Computed values

We ran rSCAN on TiCr2Ge6 (C222, No. 21) (remark: another spin order may be lower) and found that its total magnetic moment is 3.44 μB per formula unit.
We ran GGA-PBE on B2 FeCo and found that its total magnetic moment is 4.5 μB per formula unit.
We ran r²SCAN on HfCo2Ge2 (I4/mmm, No. 139) and found that its total magnetic moment is 0.00 μB per formula unit.
When CePd2Ga2 (P4/nmm) is calculated with GGA-PBEsol (remark: other calculations of this phase find no net moment), the total magnetic moment is 0.68 μB per formula unit.
We ran r²SCAN on NaRhBi (P4/nmm, No. 129) and found that its total magnetic moment is 0.00 μB per formula unit.
We ran HSE on Li4Mg2AlSi (P-4m2, No. 115) and found that its total magnetic moment is 0.00 μB per formula unit.
When Cs2CeF6 (P-3m1, No. 164) is calculated with GGA-PBE, the total magnetic moment is 0.00 μB per formula unit.
When CuCo11O11F (C2/m, No. 12) is calculated with r2SCAN+U, the total magnetic moment is 0.00 μB per formula unit.
When NaV2F6 (P2/c, No. 13) is calculated with r2SCAN+U (remark: the magnetic order is undecided), the total magnetic moment is 5.00 μB per formula unit.
When TlKMnF4 (I4mm, No. 107) is calculated with HSE (remark: another spin order may be lower), the total magnetic moment is 5.00 μB per formula unit.
When TiV4O5 (P-1, No. 2) is calculated with r²SCAN, the total magnetic moment is 0.00 μB per formula unit.
We ran GGA-PBEsol on Heusler NbCo2Al (Fm-3m, No. 225) and found that its total magnetic moment is 2.00 μB per formula unit.
When Tl5Cu9Te10 (I-4, No. 82) is calculated with r²SCAN, the total magnetic moment is 0.00 μB per formula unit.
We ran r²SCAN on VB2O4F (P32) (remark: another spin order may be lower) and found that its total magnetic moment is 2.0 μB per formula unit.
We ran r2SCAN+rVV10 on Ba2TiRuO6 (P4/mmm) (remark: doubtful; another spin order may be lower) and found that its total magnetic moment is 2.03 μB per formula unit.
When Ba3YSn2O9 (P-3m1, No. 164) is calculated with r²SCAN, the total magnetic moment is 1.00 μB per formula unit.
We ran HSE on NiMn (R-3m, No. 166) (remark: another spin order may be lower) and found that its total magnetic moment is 4.84 μB per formula unit.
We ran GGA-PBEsol on Nb2MnCu9 (P4/mmm, No. 123) (remark: not the ground state) and found that its total magnetic moment is 4.89 μB per formula unit.
When 2H-VTe2 is calculated with r²SCAN (remark: other calculations of this phase find no net moment), the total magnetic moment is 1.00 μB per formula unit.
We ran r2SCAN+rVV10 on Rb2Hg3Sn2S8 (P21/c, No. 14) and found that its total magnetic moment is 0.00 μB per formula unit.
We ran r2SCAN+rVV10 on Sc4GaTe3 (P2/c, No. 13) and found that its total magnetic moment is 0.00 μB per formula unit.
When CdTe3 (P-3m1) is calculated with r2SCAN+rVV10, the total magnetic moment is 0.00 μB per formula unit.
We ran r²SCAN on Mg6SbPN2 (I4/mmm) and found that its total magnetic moment is 0.00 μB per formula unit.
We ran r2SCAN+rVV10 on Pb4SCl6 (Cm, No. 8) and found that its total magnetic moment is 0.00 μB per formula unit.